First-principles data

PaSe2Cl (P2_1/m) by optB86b-vdW -> computed energy gap 0.14 eV
Ca2SbCl (R-3m) by r²SCAN+rVV10 -> computed energy gap 1.21 eV
K5Ti3O6F5 (P2_1) by DFT-HSE06 -> computed energy gap 2.80 eV
Cs2BaSrI6 (R3) by DFT-HSE06 -> computed energy gap 4.88 eV
wurtzite BP, pressurized to 3 GPa by DFT-HSE06 -> computed energy gap 1.59 eV; vs observed: BP (adamantine, F-43m) at ambient pressure: band gap = 2.0 eV (300 K)
zinc-blende ZnTe by optB86b-vdW -> computed energy gap 1.11 eV; vs observed: band gap = 2.26 eV (bulk)
α-Hg3S2Cl2 (I213) by DD-RSH-CAM with spin-orbit coupling -> computed energy gap 3.91 eV; vs observed: band gap = 2.56 eV (indirect)
half-Heusler ThPtSn by DFT-HSE06 -> computed energy gap 1.06 eV